r2SCAN+rVV10 gives Cs$_{3}$FeO$_{3}$ (No. 11) (remark: the magnetic order is undecided) a net moment of 3.00 μB/formula unit.
r²SCAN predicts that AsNi$_{2}$Sn (No. 59) has a net moment of 0.00 μB/formula unit.
r²SCAN predicts that Mg2SiTe4 (I-4) has a net moment of 0.00 μB/formula unit.
WC gives F$_{6}$RhZn (No. 148) a net moment of 0.93 μB/formula unit.
r²SCAN gives Fe$_{13}$Ir$_{3}$ (No. 123) a net moment of 38.75 μB/formula unit.
r2SCAN+rVV10 predicts that AgBiLu$_{2}$Te$_{2}$ (No. 164) has a net moment of 0.00 μB/formula unit.
r²SCAN predicts that CdSe (Fm-3m) has a net moment of 0.00 μB/formula unit.
r2SCAN+U gives F$_{6}$FeZr (No. 2) a net moment of 0.00 μB/formula unit.
r²SCAN predicts that Ba$_{3}$CaO$_{9}$Ru$_{2}$ (No. 164) has a net moment of 0.00 μB/formula unit.
HSEsol predicts that MnPt$_{5}$ (No. 65) has a net moment of 5.75 μB/formula unit.
HISS predicts that MnGe (P6/mmm) has a net moment of 2.97 μB/formula unit.
PBEsol gives Ti2MnOs (Fm-3m) a net moment of 0.59 μB/formula unit.
HSEsol predicts that La$_{6}$O$_{12}$TiV (No. 189) (remark: another spin order may be lower) has a net moment of 2.62 μB/formula unit.
r²SCAN gives Ge$_{4}$Hf$_{4}$Pd (No. 62) a net moment of 0.00 μB/formula unit.
r²SCAN predicts that La3MnWO6S3 (P63/m) has a net moment of 0.00 μB/formula unit.
r²SCAN gives Ir3Cu5 (P4/mmm) a net moment of 0.00 μB/formula unit.
HSE06+D3 gives As$_{11}$Br$_{12}$RhS$_{12}$ (No. 1) a net moment of 0.00 μB/formula unit.
HSE06+D3 predicts that In$_{2}$O$_{6}$Te (No. 150) has a net moment of 0.00 μB/formula unit.
vdW-DF-cx gives ZrV (Cmmm) (remark: not the ground state) a net moment of 0.78 μB/formula unit.
r2SCAN+rVV10 gives chalcopyrite As$_{2}$SnZn a net moment of 0.00 μB/formula unit.
r²SCAN predicts that Hf$_{2}$N$_{3}$Y (No. 194) has a net moment of 0.00 μB/formula unit.
PBE gives Fe$_{2}$O$_{6}$RuSc (No. 146) (remark: another spin order may be lower) a net moment of 1.00 μB/formula unit.
r2SCAN+U predicts that Cu3Ti2Ru2O12 (Pn-3) has a net moment of 3.00 μB/formula unit.
r²SCAN predicts that Ti3Os (Pm-3n) has a net moment of 0.00 μB/formula unit.